formula & symmetry & case & theory & result \\
\hline
LaAuOSe & P2$_{1}$ & - & r2SCAN+rVV10 shifted to the HSE06 gap & calculated onset energy in excess of the band gap E$_{g}$ 0.09 eV; direct absorption onset at α = 10 μm⁻¹ 2.67 eV; coefficient of direct absorption for 589 nm light 0.00 per μm; ideal solar cell efficiency η (thickness L = 0.5 μm, direct absorption) 17.8 % \\
Ru2CoAl2 & I4/mmm & (001) surface, 14.0 Å film & DFT-PBEsol & electronic density of states near the Fermi level (within about 0.2 eV) 0.862 states/eV per atom; spin polarization near the Fermi level -26.76 %; maximum site-projected spin moment 1.843 μB; MCA energy (positive for easy-axis anisotropy) 0.056 meV atom⁻¹; orbital magnetic moment of the most magnetic element 0.100 μB \\
triclinic H2AlCl5 & P1 & - & r2SCAN+D3(BJ) & electron effective mass m* 0.50 m_0 \\
BaSrAgGe$_{3}$ & Fmmm & - & DFT-r2SCAN & volume-specific absorption cross-section σ$_{abs}$/V of a small sphere in H₂O (400–700 nm) 13 μm²/μm³; volume-specific absorption cross-section σ$_{abs}$/V of a small sphere in H₂O (700–1350 nm) 5.4 μm²/μm³ \\
SiBiTe$_{3}$ & R$\bar{3}$ & free-standing 2D crystal, 3 layers & PET-OMAD-S+D3(BJ) (machine-learned potential) & cleavage energy E$_{cl}$ 0.62 J/m² \\
trilithium heptaphosphide & P2$_{1}$2$_{1}$2$_{1}$ & self-trapped electron polaron & DFT-r2SCAN & energy gain of the trapped state over the delocalized state 0.13 eV; trap level below the conduction band edge 1.24 eV; energy cost of the lattice distortion 1.11 eV \\
NaHoSiO$_{4}$ & Pnma & - & DFT-r2SCAN & enthalpy of formation -3.24 eV/atom \\
LaInS$_{3}$ & Pnma & - & r2SCAN+SOC & valence-band spin splitting 0.00 meV; α (VB spin splitting) 0.00 eV Å; SOC-induced conduction-band spin splitting 0.00 meV; conduction-band spin-splitting constant α 0.00 eV Å \\